DFT results

formula, space group, functional, remark, result
Sc2O2Se, Immm, LDA, doubtful: it includes the strain energy of another functional's geometry, formation energy -3.20 eV per atom
P4/mmm SrNb4O6(001) on a P-3m1 PtTe2(0001) substrate, -, r²SCAN+rVV10, -, work of separation 0.96 J/m^2; shortest interatomic distance across the interface 3.20 Å; contact potential -2.73 eV